Simulation summary

Crystal  Symmetry  Functional  Result
YHfNi$_{10}$  Pmmm  r²SCAN  electrons per atom (filled shells, Y 4d) 2.3; band centre from the Fermi level (filled shells, Y 4d) -2.80 eV; electrons per atom (filled shells, Hf 5d) 3.0; band centre from the Fermi level (filled shells, Hf 5d) -3.01 eV; electrons per atom (filled shells, Ni 3d) 8.8; band centre from the Fermi level (filled shells, Ni 3d) -2.10 eV
Ca$_3$Pt$_2$Sn$_7$  Cmmm  r²SCAN  electrons per atom (filled shells, Pt 5d) 9.1; band centre from the Fermi level (filled shells, Pt 5d) -3.78 eV; electrons per atom (filled shells, Sn 5s) 1.6; band centre from the Fermi level (filled shells, Sn 5s) -7.37 eV; electrons per atom (filled shells, Sn 5p) 2.9; band centre from the Fermi level (filled shells, Sn 5p) -3.04 eV
CaYCuGa  F$\bar{4}$3m  r²SCAN  electrons per atom (filled shells, Y 4d) 2.2; band centre from the Fermi level (filled shells, Y 4d) -1.79 eV; electrons per atom (filled shells, Cu 3d) 9.8; band centre from the Fermi level (filled shells, Cu 3d) -2.73 eV; electrons per atom (filled shells, Ga 4s) 1.4; band centre from the Fermi level (filled shells, Ga 4s) -6.08 eV
Ni2CoFe3(PO4)6  R3  r²SCAN+U  electrons per atom (filled shells, P 3p) 1.0; band centre from the Fermi level (filled shells, P 3p) -5.11 eV; electrons per atom (filled shells, O 2p) 5.1; band centre from the Fermi level (filled shells, O 2p) -2.97 eV